## rhombohedral CdSiO3 (cadmium metasilicate) (R-3c)
PBEsol results
unit cell volume (hexagonal axes): 277.4 Å³
number of formula units Z: 6

## tetragonal Zn2GeO4 (zinc orthogermanate) (I-42m)
rigid-ion Morse (force field) results
remark: doubtful: it relaxed to a cell whose proportions differ from the given one's by over 8%
unit cell volume: 182.9 Å³
number of atoms in the cell: 14